compound	space group	method	result
Au₂Co₂TeO₆	C2/m, No. 12	CHGNet 0.3.0 (machine-learned potential)	volume of the conventional unit cell 315.5 Å³; number of formula units Z 2; volume per atom 14.34 Å³
ZrFeP	Pnma, No. 62	GGA-PBE	volume of the conventional unit cell (Z = 4) 167.8 Å³; volume per atom 13.98 Å³